Simulation summary

formula	symmetry	theory	remark	result
rhombohedral NaCd2InBr6 (sodium cadmium indium bromide)	R3, #146	r2SCANh	-	cell volume V (hexagonal axes, Z = 3) 921.4 Å³; volume per atom 30.71 Å³
cubic IrCo intermetallic	Pm-3m, #221	PET-OMat-S (machine-learned potential)	not the ground state	cell volume V (2 atoms) 25.70 Å³; volume per atom 12.85 Å³
monoclinic TiSc2SiO7	Cm, #8	LDA	-	cell volume V 260.7 Å³; number of atoms in the cell 22
Ca3Au8Ge3	C2/m	r²SCAN	-	cell volume V (28 atoms) 567.6 Å³
orthorhombic CsYZnTe3 (cesium yttrium zinc telluride)	Cmcm, #63	r²SCAN	-	cell volume V (Z = 4) 886.3 Å³; volume per atom 36.93 Å³
ScHf3Si4	Pm	r²SCAN	-	cell volume V 136.9 Å³; number of formula units Z 1
Ge4S2SeTe	P4/mmm	GGA-PBEsol	-	cell volume V 172.2 Å³; number of atoms in the cell 8
Li4HfTi3Rh4Pb4	P-43m	r²SCAN	-	cell volume V 261.4 Å³; number of formula units Z 1
tetragonal Cu2InGaTe4 (copper indium gallium telluride)	I-4, #82	GAM	-	cell volume V 509.3 Å³; number of atoms in the cell 16; volume per atom 31.83 Å³
tetragonal CdLaAsO	P4/nmm, #129	r2SCAN+rVV10	-	cell volume V (Z = 2) 163.4 Å³
monoclinic CoCr2Te4 (cobalt chromium telluride)	C2/m, #12	r²SCAN	-	cell volume V (Z = 2) 324.7 Å³; volume per atom 23.19 Å³
monoclinic Dy2Pt9Ge3 (dysprosium platinum germanide)	C2/c, #15	r²SCAN	-	cell volume V 935.8 Å³; number of atoms in the cell 56